DFT results

monoclinic CaAgBiTe3 (P21/m) / hybrid DFT (HSE06) / theoretical energy band gap: 1.4 eV
Zr4Rh4Bi3Sb (P-43m) / B1WC / theoretical energy band gap: 1.7 eV
orthorhombic Mo2IrRh (Cmmm) / DFT-PBEsol / theoretical energy band gap: 0.0 eV
cubic ZrSi5N8 (F-43m), cell parameters taken from GeSi5N8 / GLLB-SC / theoretical energy band gap: 5.8 eV
monoclinic AlCl3 (P21/c), at a pressure of 8 GPa / GW (G₀W₀@r2SCAN) / theoretical energy band gap: 6.5 eV
tetragonal Zr6Co4AgAu (I4/mmm) / DFT (r2SCAN) / theoretical energy band gap: 0.0 eV
Hg3Te2S (Cc) / hybrid DFT (HSE06) / theoretical energy band gap: 0.0 eV
monoclinic Mg2BeS3 (Cc), under +4.5% shear between [010] and [001] / optB86b-vdW / theoretical energy band gap: 3.3 eV
tetragonal ordered Fe2Ga0.5Al2.5 (P4/mmm), ferromagnetic (110) sheets with alternating magnetization / DFT (r2SCAN) / theoretical energy band gap: 0.0 eV
cubic ordered InSb0.75As0.25 (P-43m) / GW (G₀W₀@HSE06) / theoretical energy band gap: 0.2 eV
monoclinic Mg2CdZnSeS3 (Cm) / DD-r2SCANH / theoretical energy band gap: 3.9 eV
monoclinic NaV(AsO4)(CO3) (P21) / r2SCAN+U / theoretical energy band gap: 1.6 eV